Cs2PaO4 (I4/mmm)
functional: r²SCAN
calculated electronic band gap: 0.00 eV

W4MgSr6O18 (#1)
functional: HSE06
calculated electronic band gap: 1.79 eV

L21 InMnAu2
functional: r²SCAN
calculated electronic band gap: 0.00 eV

SnRhZrLi (#216)
functional: DD-r2SCANH with spin-orbit coupling
calculated electronic band gap: 1.75 eV